r²SCAN gives PbBiO$_{2}$At [No. 107] a 6s orbital population per Pb atom (occupied states) of 1.8, a Pb 6s-band center vs. VBM (occupied states) of -6.33 eV, a 6p orbital population per Pb atom (occupied states) of 1.1, a Pb 6p-band center vs. VBM (occupied states) of -3.18 eV, a 6s orbital population per Bi atom (occupied states) of 1.8 and a Bi 6s-band center vs. VBM (occupied states) of -9.48 eV.
r²SCAN predicts that La$_{3}$Pd$_{2}$Ag$_{4}$ [No. 12] has a 4d orbital population per Ag atom (occupied states) of 9.8 and a barycentre of the filled part of the Ag 4d band referenced to the Fermi energy of -5.13 eV.
r2SCAN+rVV10 predicts that C$_{6}$H$_{8}$Cl$_{2}$O$_{4}$Pb$_{2}$ [No. 14] has a 2p orbital population per C atom (occupied states) of 2.7, a C 2p-band center vs. VBM (occupied states) of -4.75 eV, a 2p orbital population per O atom (occupied states) of 4.7, an O 2p-band center vs. VBM (occupied states) of -3.20 eV, a 3p orbital population per Cl atom (occupied states) of 5.5 and a Cl 3p-band center vs. VBM (occupied states) of -1.63 eV.
r²SCAN predicts that Ba$_{2}$Rh$_{4}$Sn$_{3}$Bi [No. 115] has a 5p orbital population per Ba atom (occupied states) of 6.0, a barycentre of the filled part of the Ba 5p band referenced to the Fermi energy of -13.38 eV, a 4d orbital population per Rh atom (occupied states) of 8.6, a barycentre of the filled part of the Rh 4d band referenced to the Fermi energy of -2.17 eV, a 5s orbital population per Sn atom (occupied states) of 1.5 and a barycentre of the filled part of the Sn 5s band referenced to the Fermi energy of -7.64 eV.
r2SCAN+rVV10 gives RbK2In3I6 [C2/m, No. 12] a 5p orbital population per In atom (occupied states) of 0.9, a 5p orbital population per I atom (occupied states) of 5.5 and an I 5p-band center vs. VBM (occupied states) of -1.79 eV.
r²SCAN gives Ba$_{7}$Sn$_{3}$N$_{2}$ [No. 65] a 2p orbital population per N atom (occupied states) of 4.8 and a barycentre of the filled part of the N 2p band referenced to the Fermi energy of -1.36 eV.
r2SCAN+rVV10 gives Rb3Ce2PaS6 [C2/m] a 4p orbital population per Rb atom (occupied states) of 6.0, a barycentre of the filled part of the Rb 4p band referenced to the Fermi energy of -12.78 eV, a 5d orbital population per Ce atom (occupied states) of 1.7, a 4f orbital population per Ce atom (occupied states) of 1.3, a barycentre of the filled part of the Ce 4f band referenced to the Fermi energy of -0.90 eV and a 6d orbital population per Pa atom (occupied states) of 2.3.
r2SCAN+rVV10 gives CuHg2GaTe4 [I-4] a 3d orbital population per Cu atom (occupied states) of 9.8, a Cu 3d-band center vs. VBM (occupied states) of -2.28 eV, a 5d orbital population per Hg atom (occupied states) of 10, a Hg 5d-band center vs. VBM (occupied states) of -7.29 eV, a 4s orbital population per Ga atom (occupied states) of 1.2 and a Ga 4s-band center vs. VBM (occupied states) of -7.55 eV.